Computed values

Crystal  Symmetry  Functional  Result  measured
CsAg2F7  C2/c  DFT (r2SCAN)  density 4.51 g/cm³; energy above competing phases -5 meV/atom; cohesive energy 2.89 eV/atom  -
Cu2HfP2  P-3m1  DFT (r2SCAN)  density 8.03 g/cm³; energy above competing phases -78 meV/atom; cohesive energy 4.90 eV/atom; states at Fermi level 0.10 per eV per atom  -
SrLi10Ge6O18  P1  DFT (r2SCAN)  density 3.67 g/cm³; cohesive energy 4.74 eV/atom  -
KReO4  I41/amd  DFT (r2SCAN)  density 4.15 g/cm³; energy above competing phases 32 meV/atom; cohesive energy 5.32 eV/atom  KReO4 (tetragonal, I41/a): density = 4.68 g/cm³
MgLi2Si  F-43m  DFT (r2SCAN)  density 1.71 g/cm³; cohesive energy 2.65 eV/atom  -
tricobalt boride (Co3B)  I-4  DFT (r2SCAN)  density 8.49 g/cm³; cohesive energy 5.20 eV/atom; states at Fermi level 0.72 per eV per atom  Co3B (orthorhombic, Pnma): density = 8.13 g/cm³ (theoretical density)
InLiP2Se6  P-31c  r2SCAN+rVV10  density 4.55 g/cm³; energy above competing phases -30 meV/atom; cohesive energy 3.29 eV/atom  -
Zn2FeZr6  P-62m  DFT (PBE)  density 6.85 g/cm³; energy above competing phases 0 meV/atom; cohesive energy 5.11 eV/atom; states at Fermi level 1.20 per eV per atom  -
Rh2BaSb  P6_3/mmc  r2SCAN+rVV10  density 7.93 g/cm³; cohesive energy 4.76 eV/atom; states at Fermi level 0.509 per eV per atom  -
Ir6Zr2B  Fm-3m  DFT (r2SCAN)  density 17.01 g/cm³; energy above competing phases -131 meV/atom; cohesive energy 7.59 eV/atom; states at Fermi level 0.36 per eV per atom  -
SnNa6Sb  P-6m2  DFT (PBEsol)  density 2.64 g/cm³; states at Fermi level 0.49 per eV per atom  -
RbPd2Sb2  I4/mmm  DFT (r2SCAN)  density 6.42 g/cm³; cohesive energy 3.29 eV/atom; states at Fermi level 0.49 per eV per atom  -